## Sr2InWO6 in P21/c
r²SCAN+U results
magnitude of the W spin magnetic moment with spin-orbit coupling: 0.42 μ_B
net spin magnetic moment including spin–orbit interaction: 0.97 μB per formula unit

## Hg₂NbBr₅ in I4mm
r²SCAN+rVV10 results
magnitude of the Nb spin magnetic moment with spin-orbit coupling: 0.30 μ_B

## Ag2Pb2NpO6 in C2/m
r²SCAN+U results
magnitude of the Np spin magnetic moment with spin-orbit coupling: 0.81 μ_B
net spin magnetic moment including spin–orbit interaction: 0.93 μB per formula unit

## Mg₂CoPt₉ in P4/mmm
DFT (r2SCAN) results
magnitude of the Co spin magnetic moment with spin-orbit coupling: 2.32 μ_B

## Fr3WF7 in P4/mbm
r²SCAN+U results
magnitude of the W spin magnetic moment with spin-orbit coupling: 0.89 μ_B
net spin magnetic moment including spin–orbit interaction: 1.93 μB per formula unit

## Rb₂HgTcCl₆ in C2/m
r²SCAN+rVV10 results
magnitude of the Tc spin magnetic moment with spin-orbit coupling: 2.05 μ_B

## ThAl in Cmcm
DFT (r2SCAN) results
magnitude of the Th spin magnetic moment with spin-orbit coupling: 0.14 μ_B

## Yb₄Hf₃O₁₂ in P1̄
DFT (r2SCAN) results
magnitude of the Yb spin magnetic moment with spin-orbit coupling: 0.85 μ_B

## Cs₂PaO₄ in I4/mmm
DFT (r2SCAN) results
magnitude of the O spin magnetic moment with spin-orbit coupling: 0.00 μ_B

## Zn₂TiWO₆ in R3
r²SCAN+U results
magnitude of the W spin magnetic moment with spin-orbit coupling: 0.89 μ_B

## Hf2VIn in P4/mmm
DFT (r2SCAN) results
magnitude of the V spin magnetic moment with spin-orbit coupling: 1.80 μ_B
net spin magnetic moment including spin–orbit interaction: 1.69 μB per formula unit

## NaTlMnI₆ in P312
r²SCAN+U+rVV10 results
magnitude of the Mn spin magnetic moment with spin-orbit coupling: 4.58 μ_B

## BaPdNpTe₃ in P2₁/m
r²SCAN+rVV10 results
magnitude of the Np spin magnetic moment with spin-orbit coupling: 3.59 μ_B
net spin magnetic moment including spin–orbit interaction: 3.64 μB per formula unit

## K₃PaCl₇ in Cm
r²SCAN+rVV10 results
magnitude of the Pa spin magnetic moment with spin-orbit coupling: 0.85 μ_B
net spin magnetic moment including spin–orbit interaction: 0.93 μB per formula unit

## FePdTeO₆ in C2
r²SCAN+U results
magnitude of the Fe spin magnetic moment with spin-orbit coupling: 3.55 μ_B

## RbCeMgTe3 in Cmcm
r²SCAN+rVV10 results
magnitude of the Ce spin magnetic moment with spin-orbit coupling: 1.04 μ_B